Q: What does r2SCAN give for Rb2Cr4O13 (P21/c)?
A: The 4p orbital population per Rb atom (occupied states) is 6.0, the occupied Rb 4p band center relative to the valence band maximum is -7.77 eV, the 3d orbital population per Cr atom (occupied states) is 3.9, the occupied Cr 3d band center relative to the valence band maximum is -3.70 eV, the 2p orbital population per O atom (occupied states) is 4.6 and the occupied O 2p band center relative to the valence band maximum is -2.26 eV.

Task: estimate the r2SCAN result for the Lu-Ru-Sn compound Lu2Ru2Sn (C2/c).
Answer: magnetic moment per atom 0.0 μ_B/atom

Q: What does rev-vdW-DF2 give for Ga5In3Se5S3 (P3m1) (ε_biax = -1.5% in the (0001) plane)?
A: The theoretical E_gap is 0.9 eV.

Task: estimate the HSE06 result for the Ru-Ni-Al compound Ru2NiAl3 (P-3m1).
Answer: theoretical E_gap 0.0 eV

Q: What does r2SCAN give for a dilute Sn impurity in AlB2-type YSi2 (remark: it replaces Si; with a chemical potential of 0.0 eV for the replaced atom)?
A: The enthalpy of solution from the pure element is 1.02 eV.

Q: What does r2SCAN + SOC give for electrons as charge carriers in ordered Sn0.5Si0.5Se2 (P-42c) (remark: The undoped crystal's own electrons and holes change the coefficient by 10 μV/K or more up to 10¹⁸ per cm³ at 900 K, and the second set's often at heavier doping and lower temperature too. Those values hang on the gap, and on giving electrons and holes the same relaxation time. r2SCAN usually makes a gap too narrow. HSE06 gives these bands a gap of 1.22 eV)?
A: The 300 K Seebeck coefficient when doped to 1e+18 carriers per cubic centimeter is -281 μV/K, the 300 K Seebeck coefficient when doped to 1e+19 carriers per cubic centimeter is -115 μV/K and the 300 K Seebeck coefficient when doped to 1e+20 carriers per cubic centimeter is -52 μV/K.

Q: What does r2SCAN give for the Ni-Cu-Zn compound Ni2Cu8Zn (C2/m)?
A: The unscreened free-electron (Drude) plasma energy is 6.77 eV, the minimum unscreened ħω_p over polarizations is 6.43 eV, the lowest plasmon frequency is 10.67 eV, the plasmonic FOM (−Re ε/Im ε) at 633 nm is 0.65, the solar-weighted absorptance of an optically thick sample is 29 % and the visible transmittance T_vis at a film thickness of 10 nm is 27 %.

In the lab, undoped HfSiO4 (amorphous) shows a band gap of 6.0 eV.
Task: estimate the PBEsol result for Cu substituting for Hf in hafnon (HfSiO4) (1 out of 8) (remark: doubtful: the moment doesn't fit the electron count, so bands are partly filled on this k-mesh).
Answer: theoretical width of the largest electronic gap close to EF 4.497 eV and theoretical E_LUMO − E_HOMO 0.000 eV

Task: estimate the HSE06 result for strontium palladium silicide (SrPdSi) (P213).
Answer: theoretical E_gap 0.0 eV

Task: estimate the r2SCAN+rVV10 with HSE06 band edges result for Fm-3m PbSe(100) on P63cm GdInO3(10-10) (remark: 4f levels left out).
Answer: valence band offset of PbSe with respect to GdInO3 2.65 eV

Task: estimate the r2SCAN+U shifted to the HSE06 gap result for hexagonal FeLuO3 (P63cm).
Answer: direct absorption edge (α = 1 μm⁻¹) 3.05 eV, theoretical absorption onset energy minus bandgap 0.03 eV, direct absorption edge (α = 10 μm⁻¹) 4.14 eV, direct-transition absorption coefficient α(589 nm) 0.00 per μm and theoretical maximum power conversion efficiency of a 0.5 μm thick solar cell from direct absorption 3.9 %

Q: What does r2SCAN+rVV10 give for Al33.7Si5.1B3.4O42.3N15.6 glass (remark: a learned potential made the glass)?
A: The specific heat capacity in the harmonic approximation at 500 K is 1.02 J g⁻¹ K⁻¹ and the specific heat capacity in the harmonic approximation at 600 K is 1.08 J g⁻¹ K⁻¹.

Q: What does PBEsol give for a (100) slab of Ba-Pt-In compound BaPtIn3 (P4/nmm) (t_film = 4.8 Å) (remark: doubtful)?
A: The density of states within about 0.2 eV of the Fermi energy is 0.521 states/eV per atom.

Task: estimate the MACE-MPA-0 (machine-learned potential) result for the Pt-Fe-Ni compound PtFe2Ni (R-3m).
Answer: V/N 13 Å³ per atom

Q: What does r2SCAN give for lithium strontium tin sulfide (Li2SrSnS4) (I-42m) (at T = 300 K)?
A: The phonon frequency at which cumulative κ_lat reaches 50% of the total is 57 1/cm and the phonon frequency at which cumulative κ_lat reaches 90% of the total is 157 1/cm.

Q: What does rev-vdW-DF2 give for a sheet of BiSbSe2Te (R3m) (2 layers)?
A: The CBM depth below vacuum is 5.0 eV.

Q: What does PBEsol give for FeSi-type RuSi (P213) (+1.5% biaxial strain in the (001) plane)?
A: The V/N is 13 Å³ per atom.

Task: estimate the r2SCAN+rVV10 result for Cs2PdAs2 (Cmcm).
Answer: √⟨u²⟩ per Cartesian component for Cs at 298 K 0.165 Å, √⟨u²⟩ per Cartesian component for Pd at 298 K 0.136 Å and √⟨u²⟩ per Cartesian component for As at 298 K 0.144 Å

Task: estimate the HSE06 result for rubidium cerium copper selenide (Rb2CeCu2Se4) (C2/m).
Answer: theoretical E_gap 1.1 eV

Q: What does r2SCAN+rVV10 with HSE06 band edges give for a Ba-on-Ag antisite in barium silver arsenide (BaAgAs) (P63/mmc) (optimal growth conditions for forming the defect)?
A: The energy of defect formation with the Fermi level at the gap centre is 2.09 eV.

Task: estimate the r2SCAN+U result for calcium dysprosium uranium oxide (Ca2DyUO6) (R3) (remark: 4f levels left out).
Answer: theoretical Eg^dir 2.76 eV and theoretical SOC-corrected band gap 2.42 eV

Task: estimate the r2SCAN result for palladium tin antimonide (Pd9Sn2Sb) (P4/mmm).
Answer: Pd 4d PDOS at EF (states/eV/Pd atom) 0.20, Sn 5s PDOS at EF (states/eV/Sn atom) 0.022, Sn 5p PDOS at EF (states/eV/Sn atom) 0.23, Sb 5s PDOS at EF (states/eV/Sb atom) 0.036 and Sb 5p PDOS at EF (states/eV/Sb atom) 0.60

Q: What does r2SCAN+rVV10 give for VTa2Se4S2 (R3m)?
A: The volume scaling exponent of the magnetic moment is 0.74 and the hydrostatic bulk modulus is 38.5 GPa.

Task: estimate the r2SCAN+rVV10 result for scandium zirconium sulfide (Sc8Zr3S13) (P-1).
Answer: mean discharge potential against lithium with a lower cut-off of 0.05 V 0.28 V, capacity for lithium uptake on discharge to 0.05 V 664 mAh/g and relative volume change upon reaction with lithium down to 0.05 V 91 %